- In1 S1 (#58), hole-type charge carriers: PBEsol on HSE06 bands (remark: The mobility isn't shown to be converged with the carriers' mesh of wavevectors) effective density of states at 300 K 2.7 ×10¹⁹ per cm³, modelled Seebeck coefficient at 1e18 per cm3 at 300 K 450 μV/K, modelled highest power factor at 300 K 8.7 μW/(cm K²), electronic permittivity 7.70, static permittivity 14.0, highest phonon energy 40 meV